Simulation summary

[r²SCAN+U] Pb4Cu(SO4)2(OH)6 [P-1, triclinic]: average net Bader charge per Pb atom = 1.48 e, average net Bader charge per Cu atom = 1.27 e, average net Bader charge per H atom = 0.60 e, average net Bader charge per S atom = 4.04 e, average net Bader charge per O atom = -1.35 e
[DFT (r2SCAN)] Rb2GdIrO6 [Fm-3m, cubic]: real relative permittivity (n² − k²) at 633 nm = 8.4, imaginary part of the dielectric function at 633 nm = 9.6